{"formula": "MnPaSe₃", "sg": "Cmcm, orthorhombic", "xc": "r2SCAN", "energy above hull (E_hull) [meV per atom]": 0.0, "cohesive energy Ec [eV per atom]": 4.80, "density [g/cm^3]": 7.50, "ΔHf (incl. SOC) [eV per atom]": -1.362}
{"formula": "Rb₃Tm₂Cu₄Br₁₃", "sg": "Pn-3, cubic", "xc": "r2SCAN+rVV10", "remark": "4f levels left out", "energy above hull (E_hull) [meV per atom]": 10, "density [g/cm^3]": 4.85}
{"formula": "Ca₂DyUO₆", "sg": "R3, rhombohedral", "xc": "r2SCAN+U", "remark": "4f levels left out", "energy above hull (E_hull) [meV per atom]": 2, "density [g/cm^3]": 6.53, "non-4f contribution to the total magnetic moment [μB per formula unit]": 1}
{"formula": "lithium tetrathiophosphate (Li₃PS₄)", "sg": "Pmn2₁, orthorhombic", "xc": "r2SCAN", "energy above hull (E_hull) [meV per atom]": 0.0, "cohesive energy Ec [eV per atom]": 3.57, "density [g/cm^3]": 1.90}